Compound & Space group & System & Theory & Remark & Result \\
\hline
Cu3PS2Se2 & Pmn21 & Br substituting for Se (site 1 of 2), 1 in 8 & HSE06 hybrid DFT & doubtful: it includes the strain energy of another functional's geometry & energy of substitution 0.89 eV \\
MgOSc$_2$ & R3m & - & r2SCAN meta-GGA & - & volume per atom 17.4 Å³/atom \\
Hf$_4$O & R$\bar{3}$ & - & r2SCAN meta-GGA & - & volume per atom 18.2 Å³/atom \\
(310) IrMn$_8$ surface & I4/mmm & - & r2SCAN meta-GGA & - & surface formation energy 1.87 J/m2 \\
CClF3 & Cmc21 & at 2 GPa & rVV10 & without LO-TO splitting & highest phonon wavenumber at q = 0 (without LO–TO splitting) 1081 cm⁻¹ \\
O$_7$Te$_3$Tl$_2$ & P$\bar{1}$ & - & r2SCAN meta-GGA & - & DOS effective mass m$_d$* of the conduction band 1.3 mₑ; electron effective density of states (Nc) at 300 K 3.6e+19 cm⁻³; splitting between the lowest and second-lowest conduction bands 0.21 eV; hole mass 2.1 mₑ; density of states effective mass of holes 3.6 mₑ; N$_v$ at 300 K 1.7e+20 cm⁻³ \\
holmium pentaphosphide (HoP$_5$) & P2$_1$/m & - & HSE06 hybrid DFT & - & Seebeck coeff. (intrinsic, 3rd most conductive direction, 300 K) 356 μV/K; Seebeck coeff. (intrinsic, 3rd most conductive direction, 600 K) 104 μV/K; Seebeck coeff. (intrinsic, 3rd most conductive direction, 900 K) 9 μV/K \\
CdS$_3$Se$_2$Zn$_4$ & I4mm & - & SevenNet-0 (machine-learned potential) & - & softest optical mode frequency at q = 0 (negative if unstable) 27.61 cm⁻¹ \\
half-Heusler titanium nickel tin & F$\bar{4}$3m & - & r2SCAN meta-GGA & - & Ti 3d electron count per atom (filled states) 2.9; DOS-weighted average of E − E$_{VBM}$ over occupied Ti 3d states -1.56 eV; Ni 3d electron count per atom (filled states) 8.8; DOS-weighted average of E − E$_{VBM}$ over occupied Ni 3d states -2.20 eV; Sn 5s electron count per atom (filled states) 1.4; DOS-weighted average of E − E$_{VBM}$ over occupied Sn 5s states -7.73 eV \\
LaSSeSr & R3m & - & r²SCAN+rVV10 & - & imaginary part of the interband dielectric function at 3 eV 0.72; imaginary part of the interband dielectric function at 5 eV 5.6 \\
(110) AgAl$_3$Ni$_2$ surface & P4/mmm & 10.2 Å film & mBEEF & - & work function Φ 4.81 eV \\
C6H18B10O2 & P-1 & - & r²SCAN+rVV10 & - & dE_g/dP -34.7 meV/GPa; calculated slope of E$_g$ versus the natural logarithm of volume 0.39 eV; calculated change in the smallest direct energy gap per unit volumetric strain 0.23 eV; bulk modulus (K) 11.2 GPa \\
Cr$_2$La$_2$O$_7$Sr & I4/mmm & - & r²SCAN+U & - & energy above the ground-state hull 18 meV/atom; crystallographic density D$_x$ 6.32 g/cc \\
Ga$_2$NiSe$_4$ & P$\bar{4}$2m & - & HSE06 hybrid DFT & doubtful: the run may have ended in a false, metastable or unconverged electronic or spin state & softest optical mode frequency at q = 0 (negative if unstable) -488.8 cm⁻¹ \\
Cd$_2$Cs$_2$SSe$_2$ & C2/m & - & r²SCAN+rVV10 & - & average Cs Bader charge 0.79 e; average Cd Bader charge 0.79 e; average Se Bader charge -1.00 e; average S Bader charge -1.17 e \\
Cu$_2$Pd$_4$Zr$_3$ & C2/m & - & r2SCAN meta-GGA & metallic, and in good metals electrons carry most of the heat & B/G ratio 3.03; v$_l$ 4.89 km s⁻¹; speed of sound (transverse waves) 2.34 km s⁻¹; v$_m$ 2.63 km s⁻¹; characteristic Debye temperature Θ 308 K; minimal lattice thermal conductivity (k$_{min}$) 0.82 W m⁻¹ K⁻¹ \\
AgMnTaS4 & Imma & - & r2SCAN meta-GGA & - & stiffness matrix element C$_{44}$ 25.2 GPa; stiffness matrix element C$_{55}$ 30.6 GPa; stiffness matrix element C$_{66}$ 8.5 GPa \\
Pt$_6$Sc$_5$Sn & Immm & - & r2SCAN meta-GGA & metallic, and in good metals electrons carry most of the heat & B/G ratio 4.22; v$_l$ 4.03 km s⁻¹; speed of sound (transverse waves) 1.71 km s⁻¹; v$_m$ 1.93 km s⁻¹; characteristic Debye temperature Θ 221 K; minimal lattice thermal conductivity (k$_{min}$) 0.61 W m⁻¹ K⁻¹ \\
Bi$_2$CaIn$_2$ & I4/mmm & - & r²SCAN+rVV10 & - & imaginary part of the interband dielectric function at 0.5 eV 24; imaginary part of the interband dielectric function at 0.75 eV 26; imaginary part of the interband dielectric function at 1 eV 26; imaginary part of the interband dielectric function at 1.25 eV 26; imaginary part of the interband dielectric function at 1.5 eV 37; imaginary part of the interband dielectric function at 2 eV 17 \\
B$_2$GeRh$_5$Zn$_2$ & P4/mbm & - & r2SCAN meta-GGA & - & imaginary part of the interband dielectric function at 3 eV 13; imaginary part of the interband dielectric function at 5 eV 8.6 \\
GaSb(110)/AlInAs$_2$(100) [zincblende (110)] junction & - & - & r²SCAN+rVV10 with HSE06 band edges & not checked against measurements & ΔE$_v$ (film relative to the substrate) 0.90 eV; ΔE$_c$ (film relative to the substrate) 0.12 eV \\
AcNpRb$_2$Te$_4$ & P2/m & - & r²SCAN+rVV10 & - & electron effective mass along [010] 0.60 mₑ; electron effective mass at 5° from [101] 0.63 mₑ; effective electron mass m*$_e$ (∥ [10$\bar{1}$]) 1.9 mₑ \\
GaMg$_4$Rh$_2$Si & P$\bar{6}$m2 & - & r2SCAN meta-GGA & - & formation energy per atom -0.53 eV/atom \\
F$_9$Pb$_2$Rb$_3$Sr & P$\bar{3}$m1 & - & HSE06 hybrid DFT & - & calculated lowest direct bandgap 4.92 eV; calculated band gap with SOC 4.42 eV; calculated direct band gap with SOC 4.42 eV \\